In₂Sc₂Al₃N₇ in I4/mmm, no. 139, +1.5% biaxial strain in the (001) plane, other dimensions held by HSE06 -> calculated lowest direct bandgap 1.924 eV
Mn₄CrV₅ in P4/mmm, no. 123 by r2SCAN -> V 3d orbital occupancy per atom 3.9, occupied V 3d band center relative to the Fermi level -1.92 eV, Cr 3d orbital occupancy per atom 5.2, occupied Cr 3d band center relative to the Fermi level -1.66 eV, Mn 3d orbital occupancy per atom 5.8, occupied Mn 3d band center relative to the Fermi level -2.43 eV